Computed values

Within r2SCAN+rVV10, Mg₂RuH₆ (space group Fm-3m) is found to have a net magnetic moment per formula unit of 0.00 μB.

ReNb₂S₂Se₄ (space group P3m1) was studied in DFT-LDA, where its net magnetic moment per formula unit equals 0.00 μB.

YbRuRhGe₂ (space group I-4m2) was studied in DFT (r2SCAN), where its net magnetic moment per formula unit equals 0.19 μB.

Ba₄Al₂Zr₂O₁₁ (space group P6₃/mmc) was studied in DFT (r2SCAN), where its net magnetic moment per formula unit equals 0.00 μB.

AlSi2B4O5N4(OH) (space group P1) was studied in DFT (r2SCAN), where its net magnetic moment per formula unit equals 0.00 μB.

Within r2SCAN+rVV10, Rb₅Te₂I₂ (space group Cmce) is found to have a net magnetic moment per formula unit of 1.00 μB.

HfClF3 (space group P21/c) was studied in r2SCAN+rVV10, where its net magnetic moment per formula unit equals 0.00 μB.

Sn₂SeS (space group Pmc2₁) was studied in r2SCAN+rVV10, where its net magnetic moment per formula unit equals 0.00 μB.

NaMoS₂ (space group C2/c) was studied in DFT (r2SCAN), where its net magnetic moment per formula unit equals 0.00 μB.

Within DFT (r2SCAN), Ti₃Mn₅Al (space group Ama2) (remark: the magnetic order is undecided) is found to have a net magnetic moment per formula unit of 3.90 μB.

Hg₂SbF₆ (space group Cmmm) was studied in r2SCAN+rVV10, where its net magnetic moment per formula unit equals 0.00 μB.

BaTa2O6 (space group P4/mmm) was studied in DFT (r2SCAN), where its net magnetic moment per formula unit equals 0.00 μB.

Within DFT (r2SCAN), La2Ni3IrGe4 (space group P4mm) is found to have a net magnetic moment per formula unit of 0.00 μB.

Within r2SCAN+rVV10, SrFeSi (space group P4/nmm) is found to have a net magnetic moment per formula unit of 0.00 μB.

Within AM05, ScTiRuFe (space group F-43m) is found to have a net magnetic moment per formula unit of 0.16 μB.

Li₅O(BO₃) (space group P1) was studied in DFT (r2SCAN), where its net magnetic moment per formula unit equals 0.00 μB.